Calculations on La on Ca's site in CaHfS3 (Pnma) with r2SCAN with HSE06 band edges yield a transition level above valence band (+1/0) of 2.33 eV and a transition level below conduction band (+1/0) of 0.01 eV.

Calculations on Ca8PdAu2 (C2/m, no. 12) with r2SCAN meta-GGA yield a bulk modulus of 28 GPa.

Calculations on CsIrO4 (C2/c, no. 15) with r2SCAN meta-GGA yield an electron mass (at 10° from c) of 7.0 m_e and an electron mass (at 10° from the normal to the bc plane) of 11 m_e.

With r2SCAN meta-GGA, we obtain for La2CoCu (Amm2, no. 38) a field gradient Vzz (Co) of 5.17 ×10²¹ V/m², a field gradient's asymmetry (Co) of 0.09, a quadrupole coupling size (Co) of 52.5 MHz, a highest NQR line (Co) of 11.2 MHz, a field gradient Vzz (Cu) of -5.76 ×10²¹ V/m² and a field gradient's asymmetry (Cu) of 0.60.

With GGA-PBEsol, we obtain for Sc2CF (R-3m, no. 166) a volume of 12.7 Å³/atom.

Calculations on LaOsRhB2 (F222, no. 22) with r2SCAN meta-GGA yield a reflectance (450 nm) of 48 %, a reflectance (550 nm) of 47 %, a reflectance (633 nm) of 47 % and a reflectance (650 nm) of 46 %.

With r2SCAN meta-GGA, we obtain for a dilute Cu solute in TaRu3 (P-6m2) (remark: it replaces Ta) a heat of solution at saturation of -1.34 eV and a change of volume of -6.6 Å³ per solute atom.

With r2SCAN meta-GGA, we obtain for Zr4SnC2Se (P-6m2, no. 187) a volume of 17.3 Å³/atom.

With r2SCAN meta-GGA, we obtain for Ba2Pt3CuGe4 (P-4m2) a colour CIELAB (L*) of 79, a colour CIELAB (a*) of 1, a colour CIELAB (b*) of 10 and a colour CIELAB (C*) of 10.

Calculations on the junction between Y0.5La0.5InO3 and LaInO3, pseudomorphic on LaInO3(001) with a dielectric-dependent hybrid + SOC (remark: this method failed a lab check: barrier for electrons) yield an electron barrier from the first layer into the second of 0.193 eV.

Calculations on Sn4S6SeTe (R3m) with HSE06 hybrid DFT yield a calculated smallest direct gap of 1.087 eV.

With PET-OMat-S (machine-learned potential), we obtain for MgZrRhZn (F-43m, no. 216) a bulk modulus of 111 GPa.